Task: estimate the r²SCAN result for LaPd₄Zn [Cmmm, no. 65] (under biaxial strain of -4.5% in the (100) plane, other dimensions fixed).
Answer: average nearest-neighbor distance 2.566 Å, smallest first-neighbour distance of zinc 2.507 Å and longest Zn–neighbour distance in the first coordination sphere 2.530 Å

Q: What does r2SCAN+rVV10 give for HgI₆In₂Th [R3, no. 146]?
A: The convex hull distance ΔE_hull is 91 meV/atom, the cohesion energy is 2.93 eV atom⁻¹, the D_calc is 5.04 g/cm3 and the formation enthalpy with spin-orbit coupling is -0.797 eV atom⁻¹.

Task: estimate the r2SCAN+rVV10 result for Cl₃I₃STl₈ [R3̄m, no. 166].
Answer: Tl–S nearest-neighbor distance 3.00 Å, Tl–Cl nearest-neighbor distance 3.17 Å and Tl–I nearest-neighbor distance 3.45 Å

Q: What does r2SCAN shifted to the HSE06 gap give for BiO₅Ra₂Rb [Immm, no. 71]?
A: The computed absorption threshold measured from the band-gap energy is 0.40 eV, the direct optical absorption onset E_onset at 10 μm⁻¹ is 3.48 eV, the coefficient of direct absorption for 589 nm light is 0.00 per μm and the ideal solar cell efficiency for a 0.5 μm thick absorber with direct absorption only is 4.3 %.